r²SCAN run on SnVS2 (R-3m) finished: energy above hull = 104 meV/atom, cohesive energy = 4.28 eV/atom, states at Fermi level = 0.49 per eV per atom, unenhanced Sommerfeld coefficient = 4.64 mJ/(mol K²), density = 4.70 g/cm³, formation energy with spin-orbit coupling = -0.816 eV/atom